Simulation summary

triclinic W₂CuLaO₈ (P1̄) | DFT-r2SCAN | mean phonon frequency (La): 127 cm-1 | mean phonon frequency (Cu): 138 cm-1 | mean phonon frequency (W): 194 cm-1 | mean phonon frequency (O): 452 cm-1
trigonal VMnLiF₆ (P321) | r²SCAN+U | mean phonon frequency (Li): 356 cm-1 | mean phonon frequency (Mn): 196 cm-1 | mean phonon frequency (V): 320 cm-1 | mean phonon frequency (F): 288 cm-1
hexagonal Ir₂NiBa₃O₉ (P6₃/mmc) | r²SCAN+U | mean phonon frequency (Ba): 96 cm-1 | mean phonon frequency (Ni): 198 cm-1 | mean phonon frequency (Ir): 186 cm-1 | mean phonon frequency (O): 376 cm-1
orthorhombic SnCdAg₂Te₂Se₂ (Fmm2) | r²SCAN+rVV10 | mean phonon frequency (Ag): 77 cm-1 | mean phonon frequency (Cd): 90 cm-1 | mean phonon frequency (Sn): 132 cm-1 | mean phonon frequency (Te): 107 cm-1 | mean phonon frequency (Se): 141 cm-1
cubic Fe₁₅Mn (Pm3̄m) | DFT-r2SCAN | mean phonon frequency (Mn): 203 cm-1 | mean phonon frequency (Fe): 220 cm-1
orthorhombic CuK₂Br₃ (Pnma) | r²SCAN+rVV10 | mean phonon frequency (K): 113 cm-1 | mean phonon frequency (Cu): 95 cm-1 | mean phonon frequency (Br): 96 cm-1
cubic InTb₃N (Pm3̄m) | DFT-r2SCAN | mean phonon frequency (Tb): 107 cm-1 | mean phonon frequency (In): 104 cm-1 | mean phonon frequency (N): 401 cm-1
rhombohedral MgVC₂O₆ (R3̄) | r²SCAN+U | mean phonon frequency (Mg): 311 cm-1 | mean phonon frequency (V): 253 cm-1 | mean phonon frequency (C): 1029 cm-1 | mean phonon frequency (O): 549 cm-1